Calculated properties

## Bi₂Cd in #164
r2SCAN results
unit cell volume (3 atoms): 94.11 Å³
volume per atom: 31.37 Å³

## Ni₃Pt₂Co₃ in #99
rev-vdW-DF2 results
cell volume V: 95.69 Å³
number of formula units Z: 1

## Zr₃Cu₃Te₈ in #166
r2SCAN results
volume of the unit cell (hexagonal axes, 42 atoms): 1179 Å³

## BaPdAl2Sn in P4/nmm
r2SCAN+rVV10 results
unit-cell volume (Z = 2): 237.1 Å³

## MgCl2 in Cmcm
PET-MAD-S 1.6+D3(BJ) (machine-learned potential) results
conventional cell volume (12 atoms): 303.5 Å³

## Ag₂W₃ in #69
EAM (force field) results
conventional cell volume: 335.4 Å³
number of atoms in the cell: 20

## ZnSr₂F₆ in #64
r2SCAN results
volume of the unit cell: 480.2 Å³
number of formula units Z: 4

## Zn2FeNpO6 in P-1
r2SCAN+U results
cell volume (Z = 1): 118.6 Å³
volume per atom: 11.86 Å³

## TaO(AsO4) in Cmc21
r2SCAN results
unit-cell volume: 436.8 Å³
number of formula units Z: 4

## SnIn₂Sc₃ in #123
r2SCAN results
cell volume (Z = 1): 134.6 Å³

## MnPdPtNi in Pmmm
PBE results
unit cell volume (4 atoms): 55.60 Å³

## elpasolite CrKCs₂F₆
MACE-MPA-0 (machine-learned potential) results
conventional cell volume (Z = 4): 795.5 Å³

## ordered Pd₄Sn₀.₅Ge₀.₅ in #12
r2SCAN results
unit-cell volume: 333.0 Å³
number of atoms in the cell: 20
volume per atom: 16.65 Å³

## Ir₃Mg₂Si in #166
r2SCAN results
unit cell volume (hexagonal axes): 278.6 Å³
number of formula units Z: 3

## ThPrSbS in #186
r2SCAN+rVV10 results
cell volume: 225.3 Å³
number of formula units Z: 2

## TbNaO₂ in #5
r2SCAN results
cell volume V (24 atoms): 325.4 Å³

## Ce₃LiNa₃S₈ in #166
r2SCAN results
conventional cell volume (hexagonal axes): 1095 Å³
number of formula units Z: 3

## Ga₂CdS₂Se₂ in #1
PBEsol results
unit cell volume: 166.2 Å³
number of atoms in the cell: 7
volume per atom: 23.74 Å³

## Al₂Ag in #129
r2SCAN results
unit cell volume: 97.62 Å³
number of atoms in the cell: 6

## Ta2O5 in Cmmm
PBEsol results
conventional cell volume: 192.8 Å³
number of formula units Z: 2

## Nb₂Se₅ in #139
PBE results
cell volume V: 562.3 Å³
number of atoms in the cell: 14

## PtPdSc₂Ca in #63
HSE06 results
unit-cell volume (20 atoms): 456.2 Å³

## TaMg₅O₆ in #12
r2SCAN results
remark: doubtful: a missing or small moment may come from starting with too little spin, or none
unit cell volume: 236.5 Å³
number of formula units Z: 2
volume per atom: 9.854 Å³

## CdZnGe2O6 in R3
SevenNet-l3i5 (machine-learned potential) results
unit cell volume (hexagonal axes): 334.4 Å³
number of formula units Z: 3